Computed values

Ca₂VCl₆ (space group C2/m, monoclinic), temperature: 300, mass of: V, mass: 24.3 by Boltzmann equation in r²SCAN+U+rVV10, with V's mass set to 24.3 -> r²SCAN+U Boltzmann-transport phonon thermal conductivity anisotropy factor (maximum/minimum) at room temperature with one element's atomic mass altered 7.05, mean relative phonon linewidth at room temperature (BTE, r2SCAN+U, one element's mass changed) 2.60 %, coherence fraction κ_C/κ_L at room temperature (r2SCAN+U, BTE, one element's mass changed) 4.00 %, 4ph share of the total scattering rate of heat-carrying phonons at room temperature (r2SCAN+U phonon BTE, mass substitution on one element) 16.0 %, phonon mean free path at 50% cumulative lattice thermal conductivity at room temperature (BTE, r2SCAN+U, one element's mass changed) 15.1 nm